Simulation summary

Task: estimate the DFT (r2SCAN) result for Al3MgLa (space group #107).
Answer: magnetic moment 0.0 Bohr magnetons per atom

Task: estimate the DFT-PBEsol result for SnGe3Pb8 (space group #156).
Answer: incompressibility 36 GPa

Task: estimate the DFT (r2SCAN) result for PuBiRb2O6 (space group #225).
Answer: ΔE to next VB (same spin) 0.21 eV

Task: estimate the GFN1-xTB (tight binding) result for In2Al3As3P2 (space group R3m) (-0.5% biaxial strain in the (0001) plane).
Answer: strain-induced change in total energy 0.444 meV atom⁻¹ and average in-plane stress (σ_xx + σ_yy)/2 (tensile > 0) -0.608 GPa

Task: estimate the r2SCAN with spin–orbit coupling result for C13H9ClOS (space group #4).
Answer: r2SCAN+SOC band gap 2.24 eV

Q: What does DFT (r2SCAN) give for CuNiLaP2 (space group #119)?
A: The incompressibility is 108 GPa.

Q: What does HSE06 with spin–orbit coupling give for electrons in Ba2Ca2As2O (space group I4/mmm)?
A: The 900 K Seebeck coefficient when doped to 1e+18 carriers per cubic centimeter is -497 uV/K, the 900 K Seebeck coefficient when doped to 1e+19 carriers per cubic centimeter is -308 uV/K and the 900 K Seebeck coefficient when doped to 1e+20 carriers per cubic centimeter is -137 uV/K.

Q: What does r2SCAN+rVV10 give for Pnma BiF3(010) on P4/nbm BaAl2Te4(100)?
A: The work of interfacial separation is 0.449 J m⁻², the shortest distance across the interface is 2.53 angstrom and the interfacial dipole energy is 0.213 eV.

Task: estimate the DFT (r2SCAN) result for SnSc4N3 (space group #194).
Answer: spectral reflectance R(λ) at 450 nm 34 %, spectral reflectance R(λ) at 550 nm 35 %, spectral reflectance R(λ) at 633 nm 43 % and spectral reflectance R(λ) at 650 nm 46 %

Q: What does r2SCAN+rVV10 give for C17H16ClNO2 (space group #2)?
A: The hull distance is 229 meV atom⁻¹, the cohesive energy is 5.00 eV per atom and the ρ_calc is 1.41 g/cm3.

Task: estimate the DFT (r2SCAN) result for Ag2SiS3 (space group Cc).
Answer: dE_g/dP 60.7 meV/GPa, theoretical dE_g/d ln V -3.40 eV, theoretical rate of change of the minimum vertical gap with the natural logarithm of volume -4.06 eV and bulk modulus under hydrostatic loading 56.0 GPa

Task: estimate the r2SCAN+U result for EuFe4P12 (space group Im-3).
Answer: average europium spin moment with its induced spin polarisation included 6.68 μ_B and average iron spin moment with its induced spin polarisation included 0.36 μ_B

Q: What does r2SCAN+rVV10 with HSE06 band edges give for S vacancy in Mg4TeSe2S (space group P-4m2) (in the growth that favours it most)?
A: The formation energy (E_F = E_g/2) is 1.43 eV.

Q: What does r2SCAN with HSE06 band edges give for a Ru monovacancy in Heusler SnTiRu2 (at the chemical potential limit most favorable to the defect) (remark: further charges may be stable)?
A: The formation energy in the -2 charge state with the Fermi level at the valence band maximum is 0.01 eV.

Q: What does DFT (r2SCAN) give for WCsSbO6 (space group #46)?
A: The incompressibility is 121 GPa.

Q: What does DFT (r2SCAN) give for AuAg3F12 (space group #2)?
A: The closest Au–F contact distance is 1.91 angstrom and the closest Ag–F contact distance is 1.93 angstrom.

Q: What does DFT (r2SCAN) give for Al5ZnFe10 (space group #97)?
A: The 3d orbital population per Fe atom (occupied states) is 6.8, the E_F-referenced center of mass of the occupied Fe 3d partial DOS is -2.68 eV, the 3d orbital population per Zn atom (occupied states) is 9.9, the E_F-referenced center of mass of the occupied Zn 3d partial DOS is -7.79 eV, the 3p orbital population per Al atom (occupied states) is 2.7 and the E_F-referenced center of mass of the occupied Al 3p partial DOS is -3.64 eV.

Task: estimate the r2SCAN+rVV10 result for spinel MgGd2Se4.
Answer: hull distance 41 meV atom⁻¹, cohesive energy 4.96 eV per atom and ρ_calc 5.47 g/cm3

Q: What does DFT (r2SCAN) give for the thallium fluoride(0 1 0) surface (space group #59) (film thickness 8.9 Å)?
A: The E_vac − E_VBM is 5.7 eV.

Task: estimate the hybrid DFT (HSE06) result for ZrPdSn (space group F-43m).
Answer: theoretical minimum direct band gap 1.46 eV and theoretical electronic band gap E_g with SOC included 0.64 eV

Q: What does hybrid DFT (HSE06) give for neutral antisite Ta on the Ti sublattice (site 4 of 4) in Cu2Ru3TaTi4 (space group #8) (30-site supercell)?
A: The density of states within about 0.4 eV of the Fermi energy is 0.378 states/eV per atom.

Q: What does hybrid DFT (HSE06) give for SrLa2Mn2O7 (space group I4/mmm)?
A: The maximum absolute local magnetic moment on Mn (atomic-sphere integration) is 3.46 μ_B.

Q: What does r2SCAN+rVV10 give for Cu2GeTe3 (space group Imm2)?
A: The vibrational free energy F_vib at T = 50 K is 23 meV atom⁻¹, the vibrational free energy F_vib at T = 100 K is 17 meV atom⁻¹, the vibrational free energy F_vib at T = 200 K is -8 meV atom⁻¹, the vibrational free energy F_vib at T = 298 K is -45 meV atom⁻¹, the vibrational free energy F_vib at T = 600 K is -201 meV atom⁻¹ and the vibrational free energy F_vib at T = 1000 K is -468 meV atom⁻¹.

Task: estimate the hybrid DFT (HSE06) result for Zn2MoO7Te (space group #4).
Answer: E_form -1.6 eV per atom

Task: estimate the DFT (r2SCAN) result for Ti2KSbO6 (space group #15).
Answer: volume 16 Å3/atom

Q: What does DFT (r2SCAN) give for AlMn4Mo (space group #216)?
A: The main component V_zz of the EFG tensor at Mo is 2.02 ×10²¹ V/m², the Mo-site field-gradient asymmetry parameter is 0.14, the magnitude of e²qQ/h at the Mo site is 1.07 MHz, the maximum molybdenum nuclear quadrupole resonance (NQR) frequency is 0.320 MHz, the main component V_zz of the EFG tensor at Mn is -2.62 ×10²¹ V/m² and the Mn-site field-gradient asymmetry parameter is 0.50.

Q: What does r2SCAN with spin–orbit coupling give for mobile electrons in MoZnSr2O6 (space group #87)?
A: The largest ratio of power factor to scattering time at 300 K is 15 ×10¹⁰ W/(m K² s), the largest ratio of power factor to scattering time at 600 K is 32 ×10¹⁰ W/(m K² s) and the largest ratio of power factor to scattering time at 900 K is 37 ×10¹⁰ W/(m K² s).

Q: What does DFT (r2SCAN) give for Ru2MoTi3 (space group #123)?
A: The ab-plane electron-phonon resistivity at 300 K is 12.63 uOhm cm, the phonon-limited electrical resistivity ρ_c at 300 K is 17.91 uOhm cm, the electron-phonon interaction constant lambda is 0.427 and the 300 K electron mean free path is 8.241 nm.

Q: What does r2SCAN+rVV10 give for CoCs2S2 (space group #72)?
A: The bulk modulus divided by modulus of rigidity is 3.82, the longitudinal acoustic velocity is 2.88 km/s, the speed of sound (transverse waves) is 1.27 km/s, the average sound velocity is 1.43 km/s, the T_Debye is 136 K and the minimum lattice thermal conductivity is 0.31 W/(m·K).

Q: What does r2SCAN+rVV10 with HSE06 band edges give for Cmcm TiSi2(010)/R-3c Fe2O3(10-11) (remark: this method failed a lab check: a barrier's change between two metals on one substrate)?
A: The n-type barrier height is 1.15 eV and the p-type barrier height is 2.29 eV.

Q: What does DFT (r2SCAN) give for In3MgSr3 (space group #12)?
A: The elastic constant C11 is 41.5 GPa, the elastic constant C12 is 28.1 GPa, the elastic constant C13 is 20.6 GPa, the elastic constant C22 is 39.1 GPa, the elastic constant C23 is 23.1 GPa and the elastic constant C33 is 53.7 GPa.

Task: estimate the DFT (r2SCAN) result for AuNi3Sc4 (space group #166).
Answer: CIE L* 65, color coordinate a* 5, CIE b* -1 and C* 5